Crystal	Symmetry	Case	Method	Remark	Result
P6₃cm YInO₃ (112̄0) with an I4̄2d CdGeAs₂ (100) overlayer	-	-	r2SCAN+rVV10 with HSE06 band edges	-	E_v(CdGeAs₂) - E_v(YInO₃) 2.81 eV; E_c(CdGeAs₂) - E_c(YInO₃) -0.31 eV
P4₂/mnm MgF₂ (100)/Im3̄m W (110)	-	-	r2SCAN+rVV10	an idealized interface; this method failed its lab check	ion-relaxed inverse interfacial capacitance C_i⁻¹ -1.9 m²/F; extra SiO₂-equivalent thickness with electronic and lattice screening -0.7 Å
YTa2Ru2	I4/mmm	-	r2SCAN meta-GGA	-	principal component of the electric field gradient at the ruthenium site -7.63 ×10²¹ V/m²; EFG asymmetry parameter η at the Ru site 0.00; Ru quadrupolar coupling constant C_Q (absolute value) 84.9 MHz; highest zero-field quadrupole resonance frequency of the Ru nuclei 25.5 MHz
ZnSnS₂	-	2D form, 180°-twisted bilayer, S-on-S stacking	HSE06 hybrid DFT	-	calculated energy band gap 0.00 eV
VAlNaCl₆	P3̄1c	-	r2SCAN+U	-	energy above the hull (EAH) 26 meV/atom; crystal density 2.54 g cm⁻³
AlScY₂O₆	R3̄	-	HSE06 hybrid DFT	-	calculated minimum direct band gap 6.115 eV
VZrO₄	P2/c	calculated at 300 K	r2SCAN+U	-	median mean free path (MFP) of heat-conducting phonons 25 nm; median group speed of heat-conducting phonon modes 4.0 km s⁻¹; median lifetime of heat-carrying phonons 5.7 ps
C₁₆H₁₃NO₃S	P1̄	-	HSE06 hybrid DFT	-	calculated energy band gap 3.98 eV